trigonal BaMg2Sb2(10-11) on monoclinic LuNbO4(110) / r2SCAN+rVV10 with HSE06 band edges / band offset VBM(BaMg2Sb2) − VBM(LuNbO4): 3.92 eV / band offset CBM(BaMg2Sb2) − CBM(LuNbO4): -0.11 eV
In5Ge (Cmmm, #65) / MACE-MPA-0 (machine-learned potential) (remark: doubtful: it relaxed to a cell whose proportions differ from the given one's by over 8%) / lowest zone-center optical phonon frequency (negative if imaginary): 11.54 1/cm
Te2Se (P63mc, #186) / r2SCAN + spin-orbit coupling (remark: The undoped crystal's own electrons and holes change the coefficient by 10 μV/K or more up to 10¹⁹ per cm³ at 600 K and up to 10²⁰ at 900 K, and the second set's often at heavier doping and lower temperature too. Those values, of which some even have their sign reversed, hang on the gap, and on giving electrons and holes the same relaxation time. r2SCAN usually makes a gap too narrow. HSE06 gives these bands a gap of 0.41 eV) / Seebeck tensor component S_aa at room temperature without doping: -147 uV/K / Seebeck tensor component S_aa at 600 K without doping: -95 uV/K / Seebeck tensor component S_aa at 900 K without doping: -75 uV/K / intrinsic Seebeck coefficient along the c axis at room temperature: 233 uV/K / intrinsic Seebeck coefficient along the c axis at 600 K: 160 uV/K / intrinsic Seebeck coefficient along the c axis at 900 K: 116 uV/K
SrCaRu2Si2 (P4mm, #99) / DFT (PBEsol) / average DOS within approximately ±0.4 eV of the Fermi level: 0.447 states/eV per atom / maximum zone-centre vibrational frequency of the computational cell: 388.2 1/cm
Ca3MgO4 (Cmmm, #65) / r2SCAN meta-GGA / mean on-site force constant Φ_ii of Ca: 174 N/m / mean on-site force constant Φ_ii of Mg: 97 N/m / mean on-site force constant Φ_ii of O: 134 N/m
ordered Hf0.8Zr0.2S2 (C2/m, #12), sheet, 2-layer / r2SCAN+D3(BJ) / cleaving energy: 0.36 J/m²
Ga3NPSb (P3m1, #156), (11-20) face, 7.5 Å thick film / r2SCAN meta-GGA / surface energy γ: 0.15 J/m²
Li2TlSbO4 (I-42m, #121) / MACE-MPA-0 (machine-learned potential) / lowest zone-center optical phonon frequency (negative if imaginary): 73.19 1/cm